We ran CHGNet 0.3.0 (machine-learned potential) on AlGa3N4 (Pm-3m) and found that its volume of the conventional unit cell is 76.18 Å³, its number of formula units Z is 1 and its volume per atom is 9.522 Å³.

We ran rev-vdW-DF2 on cubic cadmium difluoride and found that its volume of the conventional unit cell (12 atoms) is 162.1 Å³.

When CsCaBiBr6 (P-31m) is calculated with PBEsol, the volume of the conventional unit cell is 707.6 Å³, the number of formula units Z is 2 and the volume per atom is 39.31 Å³.

When TlLuS2 (R-3m, No. 166) is calculated with CHGNet 0.3.0 (machine-learned potential), the volume of the conventional unit cell (hexagonal axes) is 307.3 Å³ and the number of formula units Z is 3.

When dicesium manganese tetrachloride (P2_1/m, No. 11) is calculated with PBE, the volume of the conventional unit cell is 535.4 Å³, the number of formula units Z is 2 and the volume per atom is 38.24 Å³.

When InAlO2 (I4mm, No. 107) is calculated with rSCAN, the volume of the conventional unit cell is 119.6 Å³, the number of formula units Z is 2 and the volume per atom is 14.95 Å³.

When CuAcTe2 (P2_1/c, No. 14) is calculated with r2SCAN, the volume of the conventional unit cell is 485.3 Å³, the number of atoms in the cell is 16 and the volume per atom is 30.33 Å³.

When dilithium manganese silicate (Cmc2_1, No. 36) is calculated with r²SCAN+U, the volume of the conventional unit cell is 338.9 Å³ and the number of atoms in the cell is 32.